MgIn2O4 (Imma), holes by r²SCAN with spin–orbit coupling => thermopower at 600 K for a doping level of 1e+18 cm⁻³ 854 uV/K, thermopower at 600 K for a doping level of 1e+19 cm⁻³ 656 uV/K, thermopower at 600 K for a doping level of 1e+20 cm⁻³ 458 uV/K, thermopower at 600 K for a doping level of 1e+21 cm⁻³ 264 uV/K
AgInP2Se6 (P-31c), holes by r²SCAN with spin–orbit coupling (remark: The undoped crystal's own electrons and holes change the coefficient by 10 μV/K or more up to 10¹⁹ per cm³ at 900 K, and the second set's often at heavier doping and lower temperature too. Those values hang on the gap, and on giving electrons and holes the same relaxation time. r2SCAN usually makes a gap too narrow. HSE06 gives these bands a gap of 1.42 eV) => thermopower at 600 K for a doping level of 1e+18 cm⁻³ 733 uV/K, thermopower at 600 K for a doping level of 1e+19 cm⁻³ 536 uV/K, thermopower at 600 K for a doping level of 1e+20 cm⁻³ 339 uV/K, thermopower at 600 K for a doping level of 1e+21 cm⁻³ 152 uV/K